Computed values

When a (010)-oriented surface of intermetallic Ca2Pt2Ga3Sn [Cm] (outermost layer Ca2Pt2Ga3Sn, subsurface Ca2Pt2Ga3Sn) is calculated with DFT (r2SCAN), the tensile surface stress averaged over directions is 1.7 N/m.

We ran rev-vdW-DF2 on MnPSe3 [R-3] (remark: in its own antiferromagnetic order) and found that its magnetic moment is 0.00 μB/atom.

We ran DFT (r2SCAN) on CaZrGeO5 [C2/c] (remark: has imaginary modes; without LO-TO splitting) and found that its highest zone-center phonon is 857 cm-1.

We ran r2SCAN+rVV10 on Os3Ge4As3 [Im-3m] and found that its shear modulus is 121 GPa and its Young's modulus is 297 GPa.

When nickel palladium sulfide (NiPd3S4) [P4_2/m] (calculated at 600 K) is calculated with DFT (r2SCAN), the lattice thermal conductivity (a) is 10 W/(m K), the lattice thermal conductivity (b) is 10 W/(m K) and the lattice thermal conductivity (c) is 8.0 W/(m K).

We ran DFT (PBEsol) on Cd4SnSiO8 [P3m1] and found that its electron effective mass is 0.23 m_e.

When ordered Al0.8Ga0.2N [Immm] ((001) plane strained biaxially by -3.6%, remaining dimensions unchanged) is calculated with r2SCAN+D4, the calculated band gap is 4.22 eV.

We ran r2SCAN+rVV10 on Sr8BiSb5 [I-4] and found that its volume is 35.4 Å³/atom.

When intermetallic HfTiTaNb [P4mm] is calculated with DFT (r2SCAN), the field gradient Vzz (Nb) is 5.22 ×10²¹ V/m², the field gradient's asymmetry (Nb) is 0.00, the quadrupole coupling size (Nb) is 40.4 MHz and the highest NQR line (Nb) is 6.74 MHz.

When Na2SnHBr5 [Cmc2_1] is calculated with r2SCAN+rVV10, the mean Bader basin volume (Na) is 10.6 Å³, the mean Bader basin volume (Sn) is 23.3 Å³, the mean Bader basin volume (H) is 4.8 Å³ and the mean Bader basin volume (Br) is 38.5 Å³.

We ran DFT (r2SCAN) on Hf2CuSi3 [Cmcm] and found that its density is 8.96 g/cm³, its energy above competing phases is 6 meV/atom and its states at Fermi level is 0.21 per eV per atom.

We ran hybrid DFT (HSE06) on Cd2Sb2O7 [C2/m] and found that its transverse speed of sound in a polycrystal is 2.170 km/s and its elastic Debye temperature is 290.4 K.

When Mn5Ir [Amm2] is calculated with DFT (r2SCAN), the states at the Fermi level per eV per atom of its element (Mn 3d) is 0.54 and the states at the Fermi level per eV per atom of its element (Ir 5d) is 0.47.

We ran DFT (r2SCAN) on intermetallic MgAgAu2 [Pmmn] and found that its field gradient Vzz (Mg) is -0.17 ×10²¹ V/m², its field gradient's asymmetry (Mg) is 0.49, its quadrupole coupling size (Mg) is 0.838 MHz, its highest NQR line (Mg) is 0.241 MHz, its field gradient Vzz (Ag) is 3.14 ×10²¹ V/m² and its field gradient's asymmetry (Ag) is 0.35.

We ran r2SCAN+SOC on electrons in GeSe [R-3m] (remark: The undoped crystal's own electrons and holes change the coefficient by 10 μV/K or more up to 10¹⁹ per cm³ at 300 K, up to 10²⁰ at 600 K and up to 10²⁰ at 900 K, and the second set's often at heavier doping and lower temperature too. Those values hang on the gap, and on giving electrons and holes the same relaxation time. r2SCAN usually makes a gap too narrow. HSE06 gives these bands a gap of 0.19 eV) and found that its highest power factor over relaxation time (300 K) is 19 ×10¹⁰ W/(m K² s), its highest power factor over relaxation time (600 K) is 49 ×10¹⁰ W/(m K² s) and its highest power factor over relaxation time (900 K) is 87 ×10¹⁰ W/(m K² s).

When scandium nickel germanide (Sc2Ni3Ge) [P6_3/mmc] is calculated with DFT (r2SCAN), the bulk modulus is 149 GPa.

We ran RS-DDH on actinium potassium selenide (AcKSe2) [R-3m] and found that its calculated smallest direct gap is 4.139 eV.

When sodium aluminum antimonide (Na7Al2Sb5) [P2_1/m] is calculated with hybrid DFT (HSE06), the calculated least direct gap is 0.92 eV, the calculated band gap with spin-orbit coupling is 0.73 eV and the calculated least direct gap with spin-orbit coupling is 0.92 eV.

We ran DFT (r2SCAN) on zinc indium tin oxide (ZnIn2SnO6) [R3] (uniaxial [0001] strain of +2.4%) and found that its lowest optical phonon at the zone centre (negative if imaginary) is 103.5 cm⁻¹, its mean electronic relative permittivity is 4.375 and its long-wavelength refractive index (mean over directions) is 2.091.

When gold tin selenide (AuSnSe2) [R-3m] is calculated with DFT (r2SCAN), the shear modulus is 23.8 GPa, the Young's modulus is 64.7 GPa, the Poisson ratio is 0.36, the density is 8.64 g/cm³, the hydrostatic bulk modulus is 77.1 GPa and the universal anisotropy index is 0.13.

We ran r2SCAN+rVV10 on VP2Se6 [R3] and found that its magnetic moment is 0.00 μB/atom.

We ran r2SCAN+rVV10 and r2SCAN on Zn2Sn2SbP3 [C2] and found that its elastic constant (C44) is 50.2 GPa, its elastic constant (C55) is 34.7 GPa, its elastic constant (C66) is 49.5 GPa, its elastic constant (C15) is -12.0 GPa, its elastic constant (C25) is 0.0 GPa and its elastic constant (C35) is 11.6 GPa.

When the (10-12) surface of U2Ti [P6/mmm] is calculated with DFT (r2SCAN), the surface energy is 2.27 J/m2.

We ran r2SCAN+SOC on cesium thallium magnesium bromide (Cs3TlMg2Br8) [P-3m1] and found that its valence spin splitting is 0.00 meV, its valence spin splitting coefficient α is 0.00 eV Å, its conduction spin splitting is 0.00 meV and its conduction spin splitting coefficient α is 0.00 eV Å.